| Formula | Space group | Method | Result |
|---|---|---|---|
| LiAcO(TeO₃) | P2₁/m | r²SCAN | cell volume V 216.7 Å³; number of atoms in the cell 14 |
| V₂In | I4/mmm | HSEsol | cell volume 91.71 Å³; number of formula units Z 2; volume per atom 15.28 Å³ |
| SrAl₂Po₄ | I422 | r²SCAN | unit cell volume (Z = 2) 510.5 Å³; volume per atom 36.47 Å³ |
| cooperite (PtS) | - | BLYP | unit cell volume 80.90 Å³; number of formula units Z 2 |
| Ca₃MgZn₂N₂As₂ | Pm | HSE | unit-cell volume 185.9 Å³; number of formula units Z 1 |
| RuCuAl2 | Cmme | PET-OMAD-S (machine-learned potential) | unit cell volume (Z = 4) 209.0 Å³; volume per atom 13.06 Å³ |
| TiAg₃Te₄ | P4̄3m | r²SCAN | volume of the conventional unit cell (Z = 1) 268.7 Å³; volume per atom 33.59 Å³ |
| Ti₂Fe₂Ir₄CoNi₃Ga₄ | Fmm2 | GGA-PBEsol | unit cell volume (64 atoms) 817.9 Å³ |